Simulation summary

compound, symmetry, system, functional, theoretical E_gap [eV]
calcium metavanadate, No. 12, geometry: r2SCAN, r2SCANh, 4.12